DFT results

Calculations on the point defect Cr_i in cubic scandium(III) oxide (No. 206) with DD-RSH-CAM (remark: further charges may be stable) yield a mean energy of the phonons coupled to hole capture by a centre of charge +2 of 71 meV.